Computed values

| formula | space group | method | result |
|---|---|---|---|
| PuICl<sub>6</sub> | C2/m | r2SCAN+rVV10 shifted to the HSE06 gap | refractive index at 589 nm (at 13° from c) 2.01; refractive index at 589 nm (at 31° from a) 2.31; refractive index at 589 nm (along b) 2.77 |
| C<sub>9</sub>H<sub>13</sub>NOS<sub>2</sub> | P2<sub>1</sub>/m | r2SCAN+rVV10 shifted to the HSE06 gap | refractive index at 589 nm (along b) 1.65; refractive index at 589 nm (at 16° from c) 1.84; refractive index at 589 nm (at 34° from a) 2.03 |
| Fr<sub>3</sub>H<sub>2</sub>F | Immm | r2SCAN+rVV10 shifted to the HSE06 gap | refractive index at 589 nm (along a) 1.79; refractive index at 589 nm (along b) 1.81; refractive index at 589 nm (along c) 1.80 |
| K<sub>2</sub>PdTeS | Imm2 | r2SCAN+rVV10 shifted to the HSE06 gap | refractive index at 589 nm (along a) 3.58; refractive index at 589 nm (along b) 2.10; refractive index at 589 nm (along c) 2.87 |
| KTaOBr<sub>4</sub> | C2 | r2SCAN+rVV10 shifted to the HSE06 gap | refractive index at 589 nm (along b) 2.06; refractive index at 589 nm (at 27° from c) 2.23; refractive index at 589 nm (at 10° from a) 2.26 |
| ordered Mg<sub>0.5</sub>Hg<sub>0.5</sub>Se | P3m1 | r2SCAN+rVV10 shifted to the HSE06 gap | refractive index at 589 nm (across c) 2.68; refractive index at 589 nm (along c) 2.73 |
| CePrO<sub>2</sub>Te | I4mm | r2SCAN shifted to the HSE06 gap | refractive index at 589 nm (across c) 2.43; refractive index at 589 nm (along c) 2.32 |
| ordered BeTe<sub>0.75</sub>Se<sub>0.25</sub> | P-4m2 | r2SCAN shifted to the HSE06 gap | refractive index at 589 nm (across c) 2.69; refractive index at 589 nm (along c) 2.70 |
| Ag3Cu2PuO6 | C2/m | r2SCAN shifted to the HSE06 gap | refractive index at 589 nm (at 41° from a) 2.45; refractive index at 589 nm (at 26° from c) 2.74; refractive index at 589 nm (along b) 2.98 |
| BiMgIO<sub>6</sub> | P312 | r2SCAN shifted to the HSE06 gap | refractive index at 589 nm (across c) 2.17; refractive index at 589 nm (along c) 2.18 |
| CsPuTaO6 | Imma, No. 74 | r2SCAN shifted to the HSE06 gap | refractive index at 589 nm (along a) 2.24; refractive index at 589 nm (along b) 2.27; refractive index at 589 nm (along c) 2.21 |
| NaTlCaCl<sub>4</sub> | Imma | r2SCAN shifted to the HSE06 gap + spin-orbit coupling | refractive index at 589 nm (along a) 1.81; refractive index at 589 nm (along b) 1.78; refractive index at 589 nm (along c) 1.79 |